Simulation summary

Q: What does GGA-PBEsol give for CdZnSnGeO6 (R3)?
A: The unit cell volume (hexagonal axes) is 339.1 Å³ and the number of formula units Z is 3.

Task: estimate the SevenNet-0+D3(BJ) (machine-learned potential) result for Zr2SnS5Se (P3m1, no. 156).
Answer: cell volume V (9 atoms) 197.7 Å³ and volume per atom 21.97 Å³

Q: What does PET-OMat-S (machine-learned potential) give for beta-FeB (Pnma)?
A: The unit cell volume (8 atoms) is 63.75 Å³.

Task: estimate the PET-OMat-S (machine-learned potential) result for Ta4WRu (P4/mmm, no. 123).
Answer: unit-cell volume (Z = 1) 102.5 Å³

Q: What does r²SCAN give for ScCuAl (Cmcm, no. 63)?
A: The unit cell volume is 387.8 Å³ and the number of formula units Z is 8.

Q: What does PET-OMAD-S (machine-learned potential) give for V3Pt (Pm-3m, no. 221)?
A: The unit-cell volume (Z = 1) is 54.12 Å³.

Q: What does GGA-PBEsol give for CdBi2HfO6 (R3, no. 146)?
A: The unit cell volume (hexagonal axes, Z = 3) is 434.3 Å³.

Task: estimate the HSE result for wulfenite (PbMoO4).
Answer: cell volume 363.8 Å³ and number of atoms in the cell 24